Simulation summary

Task: estimate the r²SCAN result for SrScB12 in P4/mmm.
Answer: CIE 1976 lightness 63, CIE a* -1, CIELAB b* 1 and chroma C* 2

Task: estimate the r2SCAN+rVV10 result for trigonal MgAu₂S₂ in No. 152.
Answer: ΔH_f -0.65 eV per atom